Simulation summary

Q: What does DFT (r2SCAN) give for triclinic TlRu₂(P₂O₇)₂ (space group #2)?
A: The average Bader volume of Tl is 27.8 Å^3, the average Bader volume of Ru is 11.3 Å^3, the average Bader volume of P is 2.8 Å^3 and the average Bader volume of O is 14.6 Å^3.

Q: What does DFT (r2SCAN) give for rhombohedral Mg₃ZrCu₄ (space group #166)?
A: The compression modulus is 88 GPa.

Task: estimate the MS0 result for rhombohedral YGaO₃ (space group #167).
Answer: atomic volume 11.0 Å³ per atom

Q: What does DFT (r2SCAN) give for orthorhombic Ca₂Pd₅Bi₃ (space group #36)?
A: The Fermi-level density of states g(EF) in the presence of SOC is 0.38 per eV per atom.

Q: What does r2SCAN+rVV10 give for tetragonal YCuBi₂ (space group #129)?
A: The ε′(633 nm) is 4.2 and the ε2 at 633 nm is 21.

Q: What does DFT-PBEsol give for trigonal SrSnSeO₆ (space group #149) (keeping the CaSnSeO₆ lattice)?
A: The static dielectric constant is 10.1.

Q: What does DFT-PBEsol give for orthorhombic Y₂B₃C (space group #44)?
A: The heat of formation is -0.55 eV/atom.

Task: estimate the r2SCAN+rVV10 result for a-La₀.₅₉Si₀.₃₆Al₀.₀₅O₁.₂N₀.₃₂ (remark: a learned potential made the glass).
Answer: density 5.15 g/cm³

Q: What does r2SCAN+rVV10 give for rhombohedral BaSr₂As (space group #166)?
A: The heat of formation is -0.76 eV/atom.

Q: What does DFT (r2SCAN) give for orthorhombic Ag₅Au₂Ge (space group #55)?
A: The σ_abs/V for a small spherical nanoparticle in water at λ = 400–700 nm is 22 μm²/μm³ and the σ_abs/V for a small spherical nanoparticle in water at λ = 700–1350 nm is 2.6 μm²/μm³.

Q: What does DFT (r2SCAN) give for Sc2(CN2)3 (space group C2/m)?
A: The Sc 3d orbital occupancy per atom is 1.3, the centroid of the occupied Sc 3d PDOS (E_VBM = 0) is -3.96 eV, the C 2p orbital occupancy per atom is 1.9, the centroid of the occupied C 2p PDOS (E_VBM = 0) is -5.34 eV, the N 2p orbital occupancy per atom is 3.9 and the centroid of the occupied N 2p PDOS (E_VBM = 0) is -3.96 eV.

Task: estimate the hybrid DFT (HSE06) result for F replacing O (FO) in tetragonal LaZnSbO (space group #129) (remark: further charges may be stable).
Answer: ε(0/+) − Ev 0.58 eV and Ec − ε(0/+) 0.00 eV

Task: estimate the r2SCAN+rVV10 result for orthorhombic BeSiN₂(010) on an orthorhombic Sr₂Ge(100) substrate.
Answer: work of interfacial separation 1.48 J m⁻², shortest nearest-neighbor distance across the interface 2.40 angstrom and interface dipole barrier 2.06 eV

Task: estimate the r2SCAN+U+rVV10 result for Cs3AgCu2Cl8 (space group C2/m).
Answer: atomic volume 29.4 Å³ per atom

Q: What does r2SCAN+rVV10 with HSE06 band edges give for a vacancy on the Sn sublattice (VSn) in orthorhombic Cs₂CdSn₃Se₈ (space group #19) (at (0.24, 0.44, 0.32) on Wyckoff site 4a, growth optimized to form this defect) (remark: further charges may be stable)?
A: The formation energy with the Fermi level at midgap is 1.50 eV.

Q: What does r2SCAN+rVV10 give for orthorhombic La₄SbTe₃ (space group #65)?
A: The dNN(La–Sb) is 3.20 angstrom and the dNN(La–Te) is 3.24 angstrom.